Calculated properties

| Formula | Symmetry | Method | Result |
|---|---|---|---|
| monoclinic Sc$_{3}$Zr$_{2}$N$_{4}$ | C2/m, No. 12 | r²SCAN | 11 component of the elastic stiffness tensor in Voigt notation 337 GPa; 12 component of the elastic stiffness tensor in Voigt notation 88.3 GPa; 13 component of the elastic stiffness tensor in Voigt notation 109 GPa; 22 component of the elastic stiffness tensor in Voigt notation 356 GPa; 23 component of the elastic stiffness tensor in Voigt notation 92.6 GPa; 33 component of the elastic stiffness tensor in Voigt notation 390 GPa |
| Rb3Mg2CdCl9 | P-3m1 | r2SCAN+rVV10 | calculated VBM–CBM gap 4.1 eV |